First-principles data

Q: What does r2SCAN give for a (011̄2)-oriented rhombohedral Y₂Ir₃Al surface in R3̄m (terminated by a half layer of IrAl, with Y beneath)?
A: The out-of-plane displacement of outer iridium atoms (positive away from the slab centre) is -0.25 angstrom and the out-of-plane displacement of outer aluminum atoms (positive away from the slab centre) is -0.08 angstrom.

Q: What does r2SCAN give for a (1 1 1)-oriented Heusler Ni₂TaGa surface (terminated by a half layer of Ga, with Ni beneath)?
A: The out-of-plane displacement of outer gallium atoms (positive away from the slab centre) is -0.25 angstrom.

Task: estimate the r2SCAN result for the (010) surface of Cd4OS3 in Pmn21 (ending in Cd over S).
Answer: out-of-plane displacement of outer cadmium atoms (positive away from the slab centre) -0.58 angstrom

Q: What does r2SCAN give for a (101̄4)-oriented rhombohedral MgZr₂N surface in R3̄m (Zr-terminated, with MgN beneath)?
A: The out-of-plane displacement of outer zirconium atoms (positive away from the slab centre) is -0.18 angstrom.

Q: What does r2SCAN+rVV10 give for a (1 1 2)-oriented tetragonal MgMnSe₂ surface in P4̄m2 (MgMnSe₂-terminated, with MgMnSe₂ beneath)?
A: The out-of-plane displacement of outer selenium atoms (positive away from the slab centre) is 0.14 angstrom, the out-of-plane displacement of outer manganese atoms (positive away from the slab centre) is -0.48 angstrom and the out-of-plane displacement of outer magnesium atoms (positive away from the slab centre) is -0.44 angstrom.

Q: What does r2SCAN give for a (1 1 0)-oriented orthorhombic TmPdGa₂ surface in Cmcm (terminated by 2 Ga, with Pd beneath)?
A: The out-of-plane displacement of outer gallium atoms (positive away from the slab centre) is -0.14 angstrom.

Task: estimate the r2SCAN+rVV10 result for a (1 1 0)-oriented tetragonal K₂PdCl₄ surface in P4/mmm (terminated by a half layer of K, with Cl beneath).
Answer: out-of-plane displacement of outer potassium atoms (positive away from the slab centre) -0.31 angstrom

Task: estimate the r2SCAN+rVV10 result for a (0 1 0)-oriented β-SnSe surface (Sn-terminated, with Se beneath).
Answer: out-of-plane displacement of outer tin atoms (positive away from the slab centre) -0.01 angstrom

Q: What does r2SCAN give for the (010) surface of Au2Al in Pnnm (ending in Au over Al)?
A: The out-of-plane displacement of outer gold atoms (positive away from the slab centre) is -0.19 angstrom.

Q: What does r2SCAN give for a (1 1 0)-oriented tetragonal Ca₄YIn₅ surface in P4/mmm (Ca₄YIn₅-terminated, with Ca₄YIn₅ beneath)?
A: The out-of-plane displacement of outer calcium atoms (positive away from the slab centre) is 0.17 angstrom, the out-of-plane displacement of outer yttrium atoms (positive away from the slab centre) is -0.24 angstrom and the out-of-plane displacement of outer indium atoms (positive away from the slab centre) is -0.04 angstrom.

Task: estimate the r2SCAN result for a (1 0 1)-oriented tetragonal rutile SnO₂ surface (O-terminated, with Sn beneath).
Answer: out-of-plane displacement of outer oxygen atoms (positive away from the slab centre) 0.02 angstrom

Q: What does r2SCAN give for a (213̄4)-oriented rhombohedral Ca₃MoO₆ surface in R3̄ (Ca-terminated, with CaO₃ beneath)?
A: The out-of-plane displacement of outer calcium atoms (positive away from the slab centre) is -0.23 angstrom.

Q: What does r2SCAN give for a (0 0 1)-oriented monoclinic SrSiS₃ surface in C2/m (SrS₃-terminated, with 2 Si beneath)?
A: The out-of-plane displacement of outer sulfur atoms (positive away from the slab centre) is 0.09 angstrom and the out-of-plane displacement of outer strontium atoms (positive away from the slab centre) is -0.27 angstrom.

Task: estimate the r2SCAN result for a (1 0 1)-oriented orthorhombic AgNb₃O₈ surface in Ibam (terminated by a half layer of O, with 2 O beneath).
Answer: out-of-plane displacement of outer oxygen atoms (positive away from the slab centre) -0.06 angstrom

Task: estimate the r2SCAN+rVV10 result for the (101) surface of Sr3SnS4 in I4/mmm (ending in half a plane of SnS over SrS).
Answer: out-of-plane displacement of outer tin atoms (positive away from the slab centre) -0.17 angstrom and out-of-plane displacement of outer sulfur atoms (positive away from the slab centre) -0.04 angstrom

Task: estimate the r2SCAN result for a (0 0 1)-oriented orthorhombic PrNiGe₂ surface in Cmcm (PrNiGe₂-terminated, with PrNiGe₂ beneath).
Answer: out-of-plane displacement of outer praseodymium atoms (positive away from the slab centre) -0.05 angstrom and out-of-plane displacement of outer nickel atoms (positive away from the slab centre) -0.11 angstrom

Task: estimate the r2SCAN result for the (111) surface of D03 Fe3Co in Fm-3m (ending in half a plane of Fe over Fe and Co).
Answer: out-of-plane displacement of outer iron atoms (positive away from the slab centre) -0.16 angstrom

Task: estimate the r2SCAN+rVV10 result for a (0 1 1)-oriented orthorhombic BaYAgSe₃ surface in Cmcm (Ag-terminated, with Se beneath).
Answer: out-of-plane displacement of outer silver atoms (positive away from the slab centre) -0.18 angstrom

Q: What does r2SCAN give for a (0 0 1)-oriented triclinic ordered Ga₀.₅Al₁.₅O₃ surface in P1̄ (Al₂O₄-terminated, with GaAl beneath)?
A: The out-of-plane displacement of outer aluminum atoms (positive away from the slab centre) is -0.11 angstrom.

Q: What does r2SCAN give for the (211) surface of Ta6SnSb in Pm-3 (ending in 2 Ta over Ta2SnSb)?
A: The out-of-plane displacement of outer tantalum atoms (positive away from the slab centre) is -0.28 angstrom.

Task: estimate the r2SCAN result for the (010) surface of Ca2InOsO6 in P21/c (ending in O over O).
Answer: out-of-plane displacement of outer oxygen atoms (positive away from the slab centre) -0.24 angstrom

Q: What does r2SCAN give for a (1 0 0)-oriented orthorhombic LaCu surface in Pnma (La-terminated, with Cu beneath)?
A: The out-of-plane displacement of outer lanthanum atoms (positive away from the slab centre) is -0.08 angstrom.

Task: estimate the r2SCAN result for a (213̄4)-oriented rhombohedral Gd₆BiO₁₂ surface in R3̄ (GdO₃-terminated, with Gd₄BiO₆ beneath).
Answer: out-of-plane displacement of outer oxygen atoms (positive away from the slab centre) -0.01 angstrom and out-of-plane displacement of outer gadolinium atoms (positive away from the slab centre) -0.20 angstrom

Task: estimate the r2SCAN result for the (0001) surface of LiTaO2 in P63/mmc (ending in half a plane of Li over O) (remark: The ionisation energy lies outside the usual range, so it may be wrong).
Answer: out-of-plane displacement of outer lithium atoms (positive away from the slab centre) -0.39 angstrom

Task: estimate the r2SCAN result for a (0001)-oriented rhombohedral BaNb₂V₂O₁₁ surface in R3̄m (terminated by a half layer of Ba, with O beneath).
Answer: out-of-plane displacement of outer barium atoms (positive away from the slab centre) -0.31 angstrom

Q: What does r2SCAN give for a (0 0 1)-oriented orthorhombic TiCuSi surface in Pnma (Cu-terminated, with Si beneath)?
A: The out-of-plane displacement of outer copper atoms (positive away from the slab centre) is -0.09 angstrom.

Task: estimate the r2SCAN result for the (131) surface of Zr6C3N2 in C2/m (ending in Zr6C3N2 over Zr6C3N2).
Answer: out-of-plane displacement of outer zirconium atoms (positive away from the slab centre) -0.08 angstrom, out-of-plane displacement of outer carbon atoms (positive away from the slab centre) -0.01 angstrom and out-of-plane displacement of outer nitrogen atoms (positive away from the slab centre) 0.02 angstrom

Task: estimate the r2SCAN result for a (1 1 0)-oriented orthorhombic Zn₅Al₃ surface in Cmmm (terminated by a half layer of Zn, with ZnAl beneath).
Answer: out-of-plane displacement of outer zinc atoms (positive away from the slab centre) -0.17 angstrom

Task: estimate the r2SCAN result for a (0001)-oriented C40 VSi₂ surface (VSi₂-terminated, with VSi₂ beneath).
Answer: out-of-plane displacement of outer vanadium atoms (positive away from the slab centre) -0.03 angstrom and out-of-plane displacement of outer silicon atoms (positive away from the slab centre) 0.05 angstrom

Q: What does r2SCAN give for a (1 0 0)-oriented monoclinic CaGeSiO₅ surface in C2/c (O-terminated, with O and CaGeSiO beneath)?
A: The out-of-plane displacement of outer oxygen atoms (positive away from the slab centre) is -0.14 angstrom.

Task: estimate the r2SCAN result for a (1 1 0)-oriented tetragonal Ti₄N₅ surface in I4/m (terminated by a half layer of N, with Ti and N beneath).
Answer: out-of-plane displacement of outer nitrogen atoms (positive away from the slab centre) -0.05 angstrom

Q: What does r2SCAN give for a (0 0 1)-oriented tetragonal YPd₅As surface in P4/mmm (terminated by a half layer of As, with 2 Pd beneath)?
A: The out-of-plane displacement of outer arsenic atoms (positive away from the slab centre) is -0.39 angstrom.